| formula | space group | theory | result |
|---|---|---|---|
| BaCuF5 | C2/m, no. 12 | DFT-r2SCAN | barium 5p occupation number per atom 6.0; centroid of the occupied Ba 5p PDOS (E_VBM = 0) -8.93 eV; copper 3d occupation number per atom 8.7; centroid of the occupied Cu 3d PDOS (E_VBM = 0) -3.46 eV; fluorine 2p occupation number per atom 5.7; centroid of the occupied F 2p PDOS (E_VBM = 0) -2.05 eV |
| FeMnTiW | F-43m, no. 216 | DFT-r2SCAN | titanium 3d occupation number per atom 2.9; band center ε_3d − EF of occupied Ti states -2.41 eV; tungsten 5d occupation number per atom 5.0; band center ε_5d − EF of occupied W states -3.11 eV; manganese 3d occupation number per atom 6.0; band center ε_3d − EF of occupied Mn states -2.03 eV |
| La3Sb5O12 | I-43m | DFT-r2SCAN | lanthanum 5d occupation number per atom 1.1; centroid of the occupied La 5d PDOS (E_VBM = 0) -3.06 eV; lanthanum 4f occupation number per atom 0.2; centroid of the occupied La 4f PDOS (E_VBM = 0) -2.16 eV; antimony 5s occupation number per atom 1.5; centroid of the occupied Sb 5s PDOS (E_VBM = 0) -5.97 eV |
| Ba2NdRuO6 | C2/m | DFT-r2SCAN | oxygen 2p occupation number per atom 5.0; centroid of the occupied O 2p PDOS (E_VBM = 0) -2.41 eV |
| Tl4InCl5 | I4 | r2SCAN+rVV10 | chlorine 3p occupation number per atom 5.4; centroid of the occupied Cl 3p PDOS (E_VBM = 0) -2.49 eV |
| FeGa3Sc2 | P63/mmc, no. 194 | DFT-r2SCAN | scandium 3d occupation number per atom 1.9; band center ε_3d − EF of occupied Sc states -1.75 eV; iron 3d occupation number per atom 6.7; band center ε_3d − EF of occupied Fe states -2.45 eV; gallium 4s occupation number per atom 1.1; band center ε_4s − EF of occupied Ga states -7.00 eV |
| In4NdNi | Cmcm, no. 63 | DFT-r2SCAN | indium 5p occupation number per atom 2.1; band center ε_5p − EF of occupied In states -3.28 eV |
| CuLaMnSi2 | I-4m2, no. 119 | DFT-r2SCAN | copper 3d occupation number per atom 9.7; band center ε_3d − EF of occupied Cu states -3.54 eV; silicon 3p occupation number per atom 3.2; band center ε_3p − EF of occupied Si states -3.15 eV |
| Y5NiIr4 | P4/mmm | DFT-r2SCAN | yttrium 4d occupation number per atom 2.1; band center ε_4d − EF of occupied Y states -2.75 eV; nickel 3d occupation number per atom 8.9; band center ε_3d − EF of occupied Ni states -1.71 eV; iridium 5d occupation number per atom 8.1; band center ε_5d − EF of occupied Ir states -2.59 eV |
| GdGe2MnO7 | Cmme, no. 67 | r2SCAN+U | germanium 4s occupation number per atom 0.6; centroid of the occupied Ge 4s PDOS (E_VBM = 0) -7.53 eV; germanium 4p occupation number per atom 0.9; centroid of the occupied Ge 4p PDOS (E_VBM = 0) -4.57 eV; oxygen 2p occupation number per atom 5.0; centroid of the occupied O 2p PDOS (E_VBM = 0) -2.80 eV |
| Pt6Cu5Ga | Immm | DFT-r2SCAN | platinum 5d occupation number per atom 9.1; band center ε_5d − EF of occupied Pt states -3.11 eV; copper 3d occupation number per atom 9.7; band center ε_3d − EF of occupied Cu states -2.34 eV; gallium 4s occupation number per atom 1.2; band center ε_4s − EF of occupied Ga states -7.58 eV |
| InO4RhZn | Imma, no. 74 | DFT-r2SCAN | rhodium 4d occupation number per atom 7.3; centroid of the occupied Rh 4d PDOS (E_VBM = 0) -2.15 eV; oxygen 2p occupation number per atom 5.0; centroid of the occupied O 2p PDOS (E_VBM = 0) -4.13 eV |
| FeRhSb4 | P-1, no. 2 | DFT-r2SCAN | antimony 5p occupation number per atom 3.3; band center ε_5p − EF of occupied Sb states -3.26 eV |
| PdRuW | Cmcm, no. 63 | DFT-r2SCAN | tungsten 5d occupation number per atom 4.8; band center ε_5d − EF of occupied W states -3.00 eV; ruthenium 4d occupation number per atom 7.2; band center ε_4d − EF of occupied Ru states -2.91 eV; palladium 4d occupation number per atom 9.2; band center ε_4d − EF of occupied Pd states -3.53 eV |
| YScPt | P-62m | DFT-r2SCAN | yttrium 4d occupation number per atom 2.1; band center ε_4d − EF of occupied Y states -1.99 eV; scandium 3d occupation number per atom 1.8; band center ε_3d − EF of occupied Sc states -1.86 eV; platinum 5d occupation number per atom 8.9; band center ε_5d − EF of occupied Pt states -3.65 eV |
| LaIrPtGa2 | P4/nmm | DFT-r2SCAN | lanthanum 5d occupation number per atom 2.0; band center ε_5d − EF of occupied La states -2.95 eV; lanthanum 4f occupation number per atom 0.2; band center ε_4f − EF of occupied La states -2.07 eV; iridium 5d occupation number per atom 8.0; band center ε_5d − EF of occupied Ir states -2.75 eV |
| Au6SnSr2Zn | C2/m, no. 12 | DFT-r2SCAN | gold 5d occupation number per atom 9.8; band center ε_5d − EF of occupied Au states -4.63 eV; zinc 3d occupation number per atom 10; band center ε_3d − EF of occupied Zn states -7.58 eV; tin 5s occupation number per atom 1.7; band center ε_5s − EF of occupied Sn states -7.54 eV |
| In3La6Rh | Pnnm, no. 58 | DFT-r2SCAN | indium 5s occupation number per atom 1.2; band center ε_5s − EF of occupied In states -5.19 eV; indium 5p occupation number per atom 2.1; band center ε_5p − EF of occupied In states -1.17 eV |
| CdCu2GeSe2Te2 | C2, no. 5 | r2SCAN+rVV10 | germanium 4p occupation number per atom 2.3; tellurium 5s occupation number per atom 1.8; centroid of the occupied Te 5s PDOS (E_VBM = 0) -11.76 eV; tellurium 5p occupation number per atom 4.6; centroid of the occupied Te 5p PDOS (E_VBM = 0) -3.24 eV; selenium 4p occupation number per atom 4.7 |
| Rb3CeY2O6 | C2/m | r2SCAN+U | yttrium 4d occupation number per atom 1.2; centroid of the occupied Y 4d PDOS (E_VBM = 0) -4.47 eV; oxygen 2p occupation number per atom 5.0; centroid of the occupied O 2p PDOS (E_VBM = 0) -4.00 eV |
| FeK3O8P2 | P-3m1, no. 164 | r2SCAN+U | potassium 3p occupation number per atom 6.0; centroid of the occupied K 3p PDOS (E_VBM = 0) -11.58 eV; iron 3d occupation number per atom 5.6; centroid of the occupied Fe 3d PDOS (E_VBM = 0) -6.26 eV; phosphorus 3p occupation number per atom 1.1; centroid of the occupied P 3p PDOS (E_VBM = 0) -4.90 eV |
| CInTi4 | Cmcm, no. 63 | DFT-r2SCAN | titanium 3d occupation number per atom 2.9; band center ε_3d − EF of occupied Ti states -1.78 eV; indium 5s occupation number per atom 1.2; band center ε_5s − EF of occupied In states -6.51 eV; indium 5p occupation number per atom 2.7; band center ε_5p − EF of occupied In states -2.53 eV |
| Cl6InLiSn | P-31c, no. 163 | r2SCAN+rVV10 | indium 5s occupation number per atom 0.8; centroid of the occupied In 5s PDOS (E_VBM = 0) -7.18 eV; indium 5p occupation number per atom 1.4; tin 5s occupation number per atom 1.9; centroid of the occupied Sn 5s PDOS (E_VBM = 0) -4.53 eV; tin 5p occupation number per atom 1.2 |
| Ni4P4Ta5 | I4/m, no. 87 | DFT-r2SCAN | tantalum 5d occupation number per atom 4.2; band center ε_5d − EF of occupied Ta states -3.41 eV; nickel 3d occupation number per atom 8.9; band center ε_3d − EF of occupied Ni states -2.52 eV; phosphorus 3p occupation number per atom 3.7; band center ε_3p − EF of occupied P states -5.96 eV |